Calculated properties

| formula | symmetry | functional | result | lab value |
|---|---|---|---|---|
| Y2AlSb | Amm2 | r²SCAN+rVV10 | convex hull distance ΔE_hull 95 meV/atom; E_coh 4.67 eV/atom; DOS(E_F) 0.52 per eV per atom; band-structure Sommerfeld coefficient γ_band 4.92 mJ/(mol K²); ρ 5.31 g/cm3; DFT+SOC formation energy -0.862 eV/atom | - |
| Sn3Pd2IrMg3 | P-62m | DFT (r2SCAN) | convex hull distance ΔE_hull 99 meV/atom; E_coh 3.78 eV/atom; DOS(E_F) 0.31 per eV per atom; band-structure Sommerfeld coefficient γ_band 6.57 mJ/(mol K²); ρ 8.35 g/cm3; DFT+SOC formation energy -0.410 eV/atom | - |
| La3CBi | Pnma | r²SCAN+rVV10 | convex hull distance ΔE_hull 0.0 meV/atom; E_coh 5.26 eV/atom; DOS(E_F) 0.35 per eV per atom; band-structure Sommerfeld coefficient γ_band 4.15 mJ/(mol K²); ρ 7.52 g/cm3; DFT+SOC formation energy -0.666 eV/atom | - |
| AgCu4Pd | F-43m | DFT (r2SCAN) | convex hull distance ΔE_hull 74 meV/atom; E_coh 3.75 eV/atom; DOS(E_F) 0.42 per eV per atom; band-structure Sommerfeld coefficient γ_band 5.94 mJ/(mol K²); ρ 9.91 g/cm3 | - |
| Mn3Mo3B4 | Amm2 | DFT (r2SCAN) | convex hull distance ΔE_hull 25 meV/atom; E_coh 5.58 eV/atom; DOS(E_F) 0.31 per eV per atom; band-structure Sommerfeld coefficient γ_band 7.4 mJ/(mol K²); ρ 8.02 g/cm3 | - |
| Ca2FeIr3Si4 | P-4m2 | DFT (r2SCAN) | convex hull distance ΔE_hull 81 meV/atom; E_coh 5.67 eV/atom; DOS(E_F) 0.53 per eV per atom; band-structure Sommerfeld coefficient γ_band 12.5 mJ/(mol K²); ρ 8.27 g/cm3; DFT+SOC formation energy -0.774 eV/atom | - |
| Sc6AsS4 | Cmcm | DFT (r2SCAN) | convex hull distance ΔE_hull 13 meV/atom; E_coh 5.37 eV/atom; DOS(E_F) 0.63 per eV per atom; band-structure Sommerfeld coefficient γ_band 16.2 mJ/(mol K²); ρ 3.85 g/cm3 | - |
| Ni5P2 | P63cm | DFT (r2SCAN) | convex hull distance ΔE_hull 17 meV/atom; E_coh 4.75 eV/atom; DOS(E_F) 0.38 per eV per atom; band-structure Sommerfeld coefficient γ_band 6.23 mJ/(mol K²); ρ 7.94 g/cm3 | Ni5P2 (phase not stated): density 7.28 g/cm³ |
| InRhNiHf | F-43m | DFT (r2SCAN) | convex hull distance ΔE_hull 51 meV/atom; E_coh 5.32 eV/atom; DOS(E_F) 0.44 per eV per atom; band-structure Sommerfeld coefficient γ_band 4.16 mJ/(mol K²); ρ 11.76 g/cm3; DFT+SOC formation energy -0.608 eV/atom | - |
| BiRh4Sr2Sb3 | P-4m2 | DFT (r2SCAN) | convex hull distance ΔE_hull 28 meV/atom; E_coh 4.23 eV/atom; DOS(E_F) 0.58 per eV per atom; band-structure Sommerfeld coefficient γ_band 13.6 mJ/(mol K²); ρ 8.53 g/cm3; DFT+SOC formation energy -0.686 eV/atom | - |
| SrLa3In2 | Pmm2 | DFT (r2SCAN) | convex hull distance ΔE_hull 4 meV/atom; E_coh 3.56 eV/atom; DOS(E_F) 0.46 per eV per atom; band-structure Sommerfeld coefficient γ_band 6.42 mJ/(mol K²); ρ 5.98 g/cm3 | - |
| Ti2SrSb2O | P4/mmm | DFT (r2SCAN) | convex hull distance ΔE_hull 0.0 meV/atom; E_coh 4.71 eV/atom; DOS(E_F) 0.10 per eV per atom; band-structure Sommerfeld coefficient γ_band 1.44 mJ/(mol K²); ρ 5.53 g/cm3; DFT+SOC formation energy -1.526 eV/atom | - |
| Zn4Sr | Cmcm | DFT (r2SCAN) | convex hull distance ΔE_hull 17 meV/atom; E_coh 1.78 eV/atom; DOS(E_F) 0.50 per eV per atom; band-structure Sommerfeld coefficient γ_band 5.90 mJ/(mol K²); ρ 5.79 g/cm3 | - |
| NpMn2Tl2Se4 | C2/m | r²SCAN+rVV10 | convex hull distance ΔE_hull 69 meV/atom; E_coh 3.99 eV/atom; DOS(E_F) 0.19 per eV per atom; band-structure Sommerfeld coefficient γ_band 4.14 mJ/(mol K²); ρ 7.54 g/cm3; DFT+SOC formation energy -0.887 eV/atom | - |
| Ga2Au2Pt3 | R-3m | DFT (r2SCAN) | convex hull distance ΔE_hull 108 meV/atom; E_coh 4.57 eV/atom; DOS(E_F) 0.40 per eV per atom; band-structure Sommerfeld coefficient γ_band 6.65 mJ/(mol K²); ρ 16.05 g/cm3; DFT+SOC formation energy -0.319 eV/atom | - |
| Pb3Pt2RhCe2Ca | Amm2 | DFT (r2SCAN) | convex hull distance ΔE_hull 0.0 meV/atom; E_coh 4.79 eV/atom; DOS(E_F) 0.83 per eV per atom; band-structure Sommerfeld coefficient γ_band 17.55 mJ/(mol K²); ρ 11.25 g/cm3; DFT+SOC formation energy -0.849 eV/atom | - |